First-principles data

| Crystal | Symmetry | System | Functional | Remark | Result | expt. |
|---|---|---|---|---|---|---|
| hexagonal W2RuN | P-6m2 | - | DFT (PBEsol) | - | Debye temperature derived from elastic moduli 465.7 K | - |
| tetragonal Fe4RhPd4(110) slab | I4/mmm | 11.2 Å film | DFT (PBEsol) | - | net magnetization 1.6 Bohr magnetons per atom | - |
| LaNi4Sb2 | P42/mnm | - | r2SCAN meta-GGA | - | size of the Ni NMR quadrupolar coupling CQ 8.36 MHz; highest zero-field quadrupole resonance frequency of the Ni nuclei 4.30 MHz; electric field gradient Vzz at Sb -13.8 ×10²¹ V/m²; Sb-site field-gradient asymmetry parameter 0.98; size of the Sb NMR quadrupolar coupling CQ 181 MHz; highest zero-field quadrupole resonance frequency of the Sb nuclei 48.0 MHz | - |
| L12 Ni3Sn | - | - | HSE06 hybrid DFT | doubtful: it includes the strain energy of another functional's geometry | E_form -0.2 eV atom⁻¹ | Ni3Sn (MgCd3 type, P63/mmc): formation enthalpy = -24.6 kcal/mol (298 K) |